{"formula": "ScNbO₄", "sg": "Pnc2", "case": "valence-band holes", "xc": "r2SCAN+SOC", "remark": "The holes are so heavy that they may hop rather than move in bands, which the calculation assumes", "peak thermoelectric power factor per relaxation time at 300 K [×10¹⁰ W/(m K² s)]": 16, "peak thermoelectric power factor per relaxation time at 600 K [×10¹⁰ W/(m K² s)]": 27, "peak thermoelectric power factor per relaxation time at 900 K [×10¹⁰ W/(m K² s)]": 32}
{"formula": "Zn₂Ga₂Sn", "sg": "I4/mmm", "xc": "r2SCAN", "bandwidth of hyperbolic dispersion [eV]": 0.00, "avg. Im ε_inter for λ from 800 to 2500 nm": 58}
{"formula": "LiSn₂Br₆", "sg": "Pnnm", "xc": "r2SCAN+rVV10", "average Bader charge of Li [e]": 0.91, "average Bader charge of Sn [e]": 1.32, "average Bader charge of Br [e]": -0.59}
{"formula": "KLiGa2H8", "sg": "R-3", "xc": "r2SCAN shifted to the HSE06 gap", "n(E ⊥ c) at 589 nm": 1.73, "n_c(589 nm)": 1.72}
{"formula": "Ga₄AlSb₅", "sg": "R3m", "xc": "r2SCAN+rVV10", "remark": "without LO-TO splitting", "top zone-centre optical mode [cm^-1]": 329}
{"formula": "SrSnV₂O₈", "sg": "C2/c", "case": "Al-on-Sn substitution, in the growth limit that most favours this defect", "xc": "r2SCAN with HSE06 band edges", "formation energy (charge -1, Fermi level at VBM) [eV]": 3.10}
{"formula": "NH₄In₈(PH₄)I₁₀", "sg": "P-4", "xc": "r2SCAN+rVV10", "dn_avg/dP [10⁻³ per GPa]": 127.17, "maximum acousto-optic figure of merit M_2 for longitudinal waves [10⁻¹⁵ s³/kg]": 755.08, "maximum Brillouin figure of merit n⁷p²/(ρv) [10⁻⁹ m² s/kg]": 5467}
{"formula": "HfNbO₄", "sg": "P2₁/c", "xc": "HSE06", "theoretical smallest direct gap [eV]": 1.45}
{"formula": "Y₃Re₂O₁₀", "sg": "C2/m", "xc": "r2SCAN shifted to the HSE06 gap", "theoretical excess of the optical onset over the energy gap [eV]": 0.20, "photon energy hν at the 10 per micron onset of direct absorption [eV]": 1.47, "ideal solar cell efficiency η (thickness L = 0.5 μm, direct absorption) [%]": 20.5}
{"formula": "CaPdTe", "sg": "I4₁md", "xc": "N12", "theoretical band gap [eV]": 0.0}
{"formula": "PbSn2S3", "sg": "P-1", "xc": "r2SCAN", "cell length a [Å]": 3.915, "cell parameter along the b axis [Å]": 8.803, "c [Å]": 10.19}
{"formula": "BaSiF₆", "sg": "R-3m", "case": "Cr-on-Si substitution", "xc": "HSE06", "(0/+) donor level above the valence band [eV]": 1.04, "(0/+) donor level below the conduction band [eV]": 9.12, "(-/0) acceptor level above the valence band [eV]": 3.53, "(-/0) acceptor level below the conduction band [eV]": 6.63, "(2-/-) double acceptor level above the valence band [eV]": 8.51, "(2-/-) double acceptor level below the conduction band [eV]": 1.65}
{"formula": "Cu₂MgSnTe₄", "sg": "Pmn2₁", "xc": "r2SCAN+SOC", "VB spin splitting [meV]": 0.00, "valence-band spin-splitting constant [eV Å]": 0.11, "spin-splitting energy ΔE (CB) [meV]": 11}
{"formula": "Ru2MnSn", "sg": "Fm-3m", "case": "(110) surface", "xc": "r2SCAN", "adsorption energy E_ads of N at the r2SCAN level [eV]": -1.17, "adsorption energy E_ads of O at the r2SCAN level [eV]": -0.50, "nitrogen adsorption energy minus oxygen adsorption energy with the r2SCAN meta-GGA functional [eV]": -0.68}
{"formula": "Zn₄TeSe₃", "sg": "R3m", "case": "H in an interstitial position, in the growth limit that most favours this defect", "xc": "r2SCAN+rVV10 with HSE06 band edges", "ΔH_f (E_F = E_VBM + E_g/2) [eV]": 2.35}
{"formula": "LaYAl₂", "sg": "Amm2", "xc": "r2SCAN", "V_zz at the La nucleus [×10²¹ V/m²]": 2.27, "(V_xx − V_yy)/V_zz at the La site": 0.37, "magnitude of the La quadrupole coupling constant [MHz]": 11.3, "highest La NQR frequency [MHz]": 2.39, "V_zz at the Y nucleus [×10²¹ V/m²]": 0.74, "(V_xx − V_yy)/V_zz at the Y site": 0.88}
{"formula": "LiHfAl₂", "sg": "Fm-3m", "xc": "PBEsol", "mean atomic volume [A^3/atom]": 17}
{"formula": "ZrAuZn₄", "sg": "P6/mmm", "xc": "r2SCAN", "Zr 4d orbital occupancy per atom": 3.9, "occupied Zr 4d band center relative to the Fermi level [eV]": -2.16, "Au 5d orbital occupancy per atom": 9.7, "occupied Au 5d band center relative to the Fermi level [eV]": -5.10, "Zn 3d orbital occupancy per atom": 10, "occupied Zn 3d band center relative to the Fermi level [eV]": -7.72}
{"formula": "Cu₂AuSiS₄", "sg": "I-42m", "xc": "r2SCAN", "V_zz at the Cu nucleus [×10²¹ V/m²]": -0.71, "(V_xx − V_yy)/V_zz at the Cu site": 0.00, "magnitude of the Cu quadrupole coupling constant [MHz]": 3.77, "highest Cu NQR frequency [MHz]": 1.89, "V_zz at the Si nucleus [×10²¹ V/m²]": -0.39, "(V_xx − V_yy)/V_zz at the Si site": 0.00}
{"formula": "Sr₆Si₂O₉Te", "sg": "Fm-3m", "xc": "HSE06", "E_f [eV/atom]": -2.8}
{"formula": "C₃₂H₁₈F₄", "sg": "P-1", "xc": "r2SCAN+rVV10", "theoretical smallest direct gap [eV]": 2.14}
{"formula": "Gd₂Fe₁₇C₃", "sg": "R-3m", "xc": "r2SCAN", "net magnetic moment μ [μ_B/atom]": 1.3}
{"formula": "NiIrGe₂", "sg": "P2₁/m", "xc": "r2SCAN", "colour parameter L*": 75, "CIELAB a*": 1, "b* value": 0.00, "colour coordinate C* (CIELAB)": 1}
{"formula": "geikielite (MgTiO₃)", "case": "Ir-on-Ti substitution, 1 out of 8", "xc": "LAK", "theoretical max. energy gap near E_F [eV]": 1.538, "theoretical energy separation between the highest filled and lowest empty states [eV]": 0.722, "measured": "undoped MgTiO3 (geikielite, R-3): band gap 3.7 eV"}